DFT results

According to DFT-r2SCAN, the Ca-Pd-Ga-Sn compound Ca3PdGa3Sn2 in P-62m has a 400–700 nm absorption cross section per volume of a sphere in water in the small-particle limit of 17 μm²/μm³ and a 700–1350 nm absorption cross section per volume of a sphere in water in the small-particle limit of 4.6 μm²/μm³.
At the DFT-r2SCAN level, scandium gallium tin nitride (Sc4GaSnN2) in P-6m2 shows a 400–700 nm absorption cross section per volume of a sphere in water in the small-particle limit of 20 μm²/μm³ and a 700–1350 nm absorption cross section per volume of a sphere in water in the small-particle limit of 5.0 μm²/μm³.
According to DFT-r2SCAN, the Hf-Mn-Ru compound HfMnRu2 in P4/mmm has a 400–700 nm absorption cross section per volume of a sphere in water in the small-particle limit of 11 μm²/μm³ and a 700–1350 nm absorption cross section per volume of a sphere in water in the small-particle limit of 5.4 μm²/μm³.
At the DFT-r2SCAN level, the Hf-Pt-In compound HfPt9In2 in P4/mmm shows a 400–700 nm absorption cross section per volume of a sphere in water in the small-particle limit of 10 μm²/μm³ and a 700–1350 nm absorption cross section per volume of a sphere in water in the small-particle limit of 3.5 μm²/μm³.